Calculated properties

Q: What does PBEsol give for bcc palladium?
A: The volume of the conventional unit cell (2 atoms) is 29.44 Å³ and the volume per atom is 14.72 Å³.

Task: estimate the TM result for AlGaIr2 [Fm-3m, cubic].
Answer: volume of the conventional unit cell 216.6 Å³ and number of formula units Z 4

Q: What does HSE06 give for H3N5W3 [R3m, rhombohedral]?
A: The volume of the conventional unit cell (hexagonal axes, 33 atoms) is 304.3 Å³.

Task: estimate the PBEsol result for CdHg2Te6Zn3 [Pmm2, orthorhombic].
Answer: volume of the conventional unit cell 372.0 Å³ and number of formula units Z 1

Q: What does Stillinger-Weber (force field) give for CdSeTeZn [R3m, rhombohedral]?
A: The volume of the conventional unit cell (hexagonal axes, 12 atoms) is 336.9 Å³.

Q: What does r2SCAN+rVV10 give for GaSb2Te [P4/mmm, tetragonal]?
A: The volume of the conventional unit cell (Z = 1) is 109.1 Å³ and the volume per atom is 27.27 Å³.

Q: What does PBEsol give for AsCu4 [I4/m, tetragonal]?
A: The volume of the conventional unit cell is 123.5 Å³ and the number of formula units Z is 2.

Q: What does PBEsol give for CuOPtSe [R3m, rhombohedral]?
A: The volume of the conventional unit cell (hexagonal axes) is 167.8 Å³ and the number of formula units Z is 3.

Q: What does TPSS give for AlBN2 [P3m1, trigonal]?
A: The volume of the conventional unit cell (Z = 1) is 33.24 Å³.

Task: estimate the PBEsol result for MgRhAl [Imm2].
Answer: volume of the conventional unit cell 92.28 Å³ and number of formula units Z 2

Q: What does r2SCAN give for Cu2FeGaS4 [P21, monoclinic]?
A: The volume of the conventional unit cell (16 atoms) is 294.2 Å³.

Q: What does PET-OMat-S (machine-learned potential) give for NbCrTi4Si2C8 [Pm]?
A: The volume of the conventional unit cell (Z = 1) is 197.5 Å³.

Task: estimate the r2SCAN result for F12HfK6 [R-3, rhombohedral].
Answer: volume of the conventional unit cell (hexagonal axes, 57 atoms) 1097 Å³

Task: estimate the BLYP+U result for Ag2Br4Zn [P-42m, tetragonal].
Answer: volume of the conventional unit cell (Z = 1) 243.0 Å³

Task: estimate the GFN1-xTB (tight binding) result for Al4P2AsSb [R3m].
Answer: volume of the conventional unit cell (hexagonal axes) 532.4 Å³, number of formula units Z 3 and volume per atom 22.18 Å³

Q: What does PBEsol+D3 give for antifluorite rubidium telluride?
A: The volume of the conventional unit cell (12 atoms) is 583.3 Å³.

Q: What does r2SCAN+rVV10 give for Ba2Cu2La3NdO10 [Amm2, orthorhombic]?
A: The volume of the conventional unit cell (36 atoms) is 537.1 Å³.

Q: What does r2SCAN give for C2CoY [Amm2, orthorhombic]?
A: The volume of the conventional unit cell is 95.44 Å³, the number of formula units Z is 2 and the volume per atom is 11.93 Å³.

Q: What does LAK give for orthorhombic osmium diboride?
A: The volume of the conventional unit cell is 55.56 Å³ and the number of formula units Z is 2.

Q: What does r2SCAN+rVV10 give for CuHgBe2GaTe5 [P21]?
A: The volume of the conventional unit cell (Z = 4) is 1052 Å³.

Task: estimate the r2SCAN result for La2Rh4Sn3Y [P-4m2, tetragonal].
Answer: volume of the conventional unit cell 224.5 Å³ and number of formula units Z 1

Q: What does r2SCAN give for Ge5S3Te2 [I4/mmm, tetragonal]?
A: The volume of the conventional unit cell is 455.1 Å³ and the number of formula units Z is 2.

Q: What does r2SCAN+rVV10 give for Ir2SSnTe2 [P21, monoclinic]?
A: The volume of the conventional unit cell (12 atoms) is 246.0 Å³ and the volume per atom is 20.50 Å³.

Q: What does SevenNet-0 (machine-learned potential) give for B2MnMo [I41md, tetragonal]?
A: The volume of the conventional unit cell (16 atoms) is 150.6 Å³.

Q: What does r2SCAN+U give for Cu2O9Y4 [P-421c, tetragonal]?
A: The volume of the conventional unit cell (30 atoms) is 378.9 Å³.

Q: What does LDA give for S2Se4SiSn2 [P3m1, trigonal]?
A: The volume of the conventional unit cell (Z = 1) is 200.1 Å³.

Q: What does r2SCAN give for B2Ir2Ru [P-6m2, hexagonal]?
A: The volume of the conventional unit cell (5 atoms) is 56.95 Å³ and the volume per atom is 11.39 Å³.

Q: What does r2SCAN+rVV10 give for C22H14BrN3 [Cc, monoclinic]?
A: The volume of the conventional unit cell (160 atoms) is 1667 Å³.

Task: estimate the PBE result for δ-TaN [Fm-3m].
Answer: volume of the conventional unit cell 86.36 Å³ and number of formula units Z 4

Task: estimate the PBEsol result for AuCuSc2Te4 [I-42m, tetragonal].
Answer: volume of the conventional unit cell (Z = 2) 490.8 Å³

Task: estimate the r2SCAN result for CTi2Zn2 [R-3m, rhombohedral].
Answer: volume of the conventional unit cell (hexagonal axes) 209.8 Å³ and number of formula units Z 3

Task: estimate the PBE result for FeIrNi2 [P4/mmm, tetragonal].
Answer: volume of the conventional unit cell 48.76 Å³ and number of atoms in the cell 4